Simulation summary

orthorhombic CsIOF4 (Pnma) by r2SCAN meta-GGA => vibrational contribution to the free energy at 50 K 43 meV/atom, vibrational contribution to the free energy at 100 K 37 meV/atom, vibrational contribution to the free energy at 200 K 15 meV/atom, vibrational contribution to the free energy at 298 K -16 meV/atom, vibrational contribution to the free energy at 600 K -152 meV/atom, vibrational contribution to the free energy at 1000 K -390 meV/atom
rhombohedral CrMn3S6 (R-3) by r2SCAN meta-GGA => vibrational contribution to the free energy at 50 K 38 meV/atom, vibrational contribution to the free energy at 100 K 36 meV/atom, vibrational contribution to the free energy at 200 K 21 meV/atom, vibrational contribution to the free energy at 298 K -4 meV/atom, vibrational contribution to the free energy at 600 K -122 meV/atom, vibrational contribution to the free energy at 1000 K -337 meV/atom
scheelite-type rubidium periodate by r2SCAN meta-GGA => vibrational contribution to the free energy at 50 K 58 meV/atom, vibrational contribution to the free energy at 100 K 54 meV/atom, vibrational contribution to the free energy at 200 K 36 meV/atom, vibrational contribution to the free energy at 298 K 9 meV/atom, vibrational contribution to the free energy at 600 K -109 meV/atom, vibrational contribution to the free energy at 1000 K -321 meV/atom
orthorhombic Hg3Te2S (Cmc21) by r2SCAN+rVV10 => vibrational contribution to the free energy at 50 K 15 meV/atom, vibrational contribution to the free energy at 100 K 4 meV/atom, vibrational contribution to the free energy at 200 K -33 meV/atom, vibrational contribution to the free energy at 298 K -82 meV/atom, vibrational contribution to the free energy at 600 K -275 meV/atom, vibrational contribution to the free energy at 1000 K -591 meV/atom
Fe3Pd5 (Cmmm) by r2SCAN meta-GGA => vibrational contribution to the free energy at 50 K 28 meV/atom, vibrational contribution to the free energy at 100 K 24 meV/atom, vibrational contribution to the free energy at 200 K 4 meV/atom, vibrational contribution to the free energy at 298 K -27 meV/atom, vibrational contribution to the free energy at 600 K -165 meV/atom, vibrational contribution to the free energy at 1000 K -408 meV/atom
rhombohedral WSc6O12 (R-3) by r2SCAN meta-GGA => vibrational contribution to the free energy at 50 K 70 meV/atom, vibrational contribution to the free energy at 100 K 69 meV/atom, vibrational contribution to the free energy at 200 K 62 meV/atom, vibrational contribution to the free energy at 298 K 48 meV/atom, vibrational contribution to the free energy at 600 K -31 meV/atom, vibrational contribution to the free energy at 1000 K -190 meV/atom
ZnF2 (Pbcn) by r2SCAN meta-GGA => vibrational contribution to the free energy at 50 K 48 meV/atom, vibrational contribution to the free energy at 100 K 46 meV/atom, vibrational contribution to the free energy at 200 K 34 meV/atom, vibrational contribution to the free energy at 298 K 13 meV/atom, vibrational contribution to the free energy at 600 K -91 meV/atom, vibrational contribution to the free energy at 1000 K -288 meV/atom
orthorhombic MoO2Cl2·H2O (Pmn21) by r2SCAN+rVV10 => vibrational contribution to the free energy at 50 K 119 meV/atom, vibrational contribution to the free energy at 100 K 116 meV/atom, vibrational contribution to the free energy at 200 K 104 meV/atom, vibrational contribution to the free energy at 298 K 84 meV/atom, vibrational contribution to the free energy at 600 K -10 meV/atom, vibrational contribution to the free energy at 1000 K -185 meV/atom